r²SCAN+rVV10 run on C14H16B2FeO4 (C2/m), Fe-57 Mossbauer data finished: isomer shift against α-iron (Fe) = 0.41 mm/s, quadrupole splitting (Fe) = 1.88 mm/s, field gradient Vzz (Fe) = 11.2 ×10²¹ V/m², field gradient's asymmetry (Fe) = 0.29